DFT results

crystal & space group & theory & total magnetic moment [μB/formula unit] \\
\hline
Ba$_{3}$BVO$_{7}$ & No. 186 & PBE+U & 0.00 \\